DFT results

compound  space group  method  result
RbLiSnCl6  P312  PBEsol  unit cell volume (9 atoms) 265.8 Å³
Tm<sub>4</sub>B<sub>3</sub>C<sub>4</sub>  P-1  r2SCAN  unit cell volume 142.0 Å³; number of atoms in the cell 11
HfFe<sub>4</sub>Si<sub>3</sub>  P4/mmm  r2SCAN  unit cell volume (Z = 1) 90.98 Å³; volume per atom 11.37 Å³
InBiO4  P2/c  LDA  unit cell volume (12 atoms) 154.8 Å³
Co<sub>4</sub>SiGe<sub>3</sub>  Im-3m  PET-OMat-S (machine-learned potential)  unit cell volume 193.5 Å³; number of formula units Z 2
InCsCl<sub>3</sub>  R-3  r2SCAN+rVV10  unit cell volume (hexagonal axes, 30 atoms) 969.6 Å³; volume per atom 32.32 Å³
Ca<sub>4</sub>Sr<sub>2</sub>Ba<sub>5</sub>  C2/m  r2SCAN  unit cell volume (Z = 2) 1242 Å³
AlCa<sub>3</sub>Sb<sub>3</sub>  Pnma  r2SCAN+rVV10  unit cell volume 820.1 Å³; number of atoms in the cell 28
HfNF  P2<sub>1</sub>/c  r2SCAN  unit cell volume 148.0 Å³; number of atoms in the cell 12
Pt6GeGa2  P-6  optB88-vdW  unit cell volume 144.1 Å³; number of formula units Z 1
Y<sub>3</sub>Ca<sub>3</sub>As<sub>2</sub>PS<sub>3</sub>  Cm  r2SCAN  unit cell volume 574.8 Å³; number of formula units Z 2
Zn<sub>2</sub>LaBaSi<sub>2</sub>  P-3m1  HSE06  unit cell volume 148.6 Å³; number of formula units Z 1